Computed values

Crystal & Space group & Functional & Remark & Result \\
\hline
non-crystalline Ga$_{14}$Se$_{64}$Te$_{22}$ & - & r²SCAN with HSE06's shift & a learned potential made the glass & RI at 1550 nm 3.551 \\
monoclinic C$_{13}$H$_{9}$ClN$_{2}$O$_{2}$ & P2$_{1}$, monoclinic & r²SCAN+rVV10 & - & b-axis electron effective mass 5.2 m0; electron effective mass at 3° from the a axis 6.4 m0; electron effective mass along a direction 3° from the reciprocal axis c* 24 m0 \\